DFT results

Q: What does Meep, on r2SCAN+rVV10 give for tetragonal PrSbTe (P4/nmm)?
A: The wire-grid polarizer extinction ratio at 365 nm is 29.9 dB and the TM transmittance of the wire-grid polarizer at 365 nm is 65 %.

Q: What does Meep, on r2SCAN give for monoclinic Hf3ZrO (Cm)?
A: The wire-grid polarizer extinction ratio at 365 nm is 27.5 dB and the TM transmittance of the wire-grid polarizer at 365 nm is 67 %.

Task: estimate the Meep, on r2SCAN+rVV10 result for monoclinic Ta2W3Ge2Si8 (C2).
Answer: wire-grid polarizer extinction ratio at 365 nm 59.5 dB and TM transmittance of the wire-grid polarizer at 365 nm 58 %

Q: What does Meep, on r2SCAN+U with the gap of HSE06 give for Ca2V3O8 (C2/m)?
A: The wire-grid polarizer extinction ratio at 365 nm is 3.6 dB and the TM transmittance of the wire-grid polarizer at 365 nm is 85 %.

Task: estimate the Meep, on r2SCAN result for tetragonal NbW2GeSi5 (I4mm).
Answer: wire-grid polarizer extinction ratio at 365 nm 62.5 dB and TM transmittance of the wire-grid polarizer at 365 nm 57 %

Task: estimate the Meep, on r2SCAN+rVV10 result for cubic MgPt7 (Fm-3m).
Answer: wire-grid polarizer extinction ratio at 365 nm 23.3 dB and TM transmittance of the wire-grid polarizer at 365 nm 67 %

Task: estimate the Meep, on r2SCAN result for Fe3CoB4 (Pm).
Answer: wire-grid polarizer extinction ratio at 365 nm 24.9 dB and TM transmittance of the wire-grid polarizer at 365 nm 65 %